1. CsRbTeF6 [P3], +0.5% biaxial strain in the (0001) plane: DFT (LDA) average volume per atom 17.4 A^3/atom
2. TiCo4Al3 [I4/mmm]: PET-OMat-S (machine-learned potential) (remark: without LO-TO splitting) highest Γ-point phonon frequency 376 cm⁻¹